NaCl3 (Pnma) was studied in r2SCAN, where its sodium electric field gradient (Vzz) equals 0.52 ×10²¹ V/m², its η of the EFG at Na equals 0.69, its Na quadrupolar coupling constant CQ (absolute value) equals 1.30 MHz and its highest Na NQR frequency equals 0.699 MHz.
Within r2SCAN, K2Ru(SO4)2·6H2O (P2_1/c) is found to have a potassium electric field gradient (Vzz) of 0.73 ×10²¹ V/m², a η of the EFG at K of 0.43, a K quadrupolar coupling constant CQ (absolute value) of 1.06 MHz, a highest K NQR frequency of 0.548 MHz, a ruthenium electric field gradient (Vzz) of -3.33 ×10²¹ V/m² and a η of the EFG at Ru of 0.44.
Zn10Ag2Mg (Fmmm) was studied in r2SCAN, where its magnesium electric field gradient (Vzz) equals -0.45 ×10²¹ V/m², its η of the EFG at Mg equals 0.71, its Mg quadrupolar coupling constant CQ (absolute value) equals 2.18 MHz, its highest Mg NQR frequency equals 0.605 MHz, its silver electric field gradient (Vzz) equals -6.11 ×10²¹ V/m² and its η of the EFG at Ag equals 0.56.
Cu2LiCs2Br6 (C2/m) was studied in r2SCAN+U+rVV10, where its cesium electric field gradient (Vzz) equals 1.75 ×10²¹ V/m², its η of the EFG at Cs equals 0.77, its Cs quadrupolar coupling constant CQ (absolute value) equals 0.145 MHz, its highest Cs NQR frequency equals 0.029 MHz, its lithium electric field gradient (Vzz) equals 0.063 ×10²¹ V/m² and its η of the EFG at Li equals 0.33.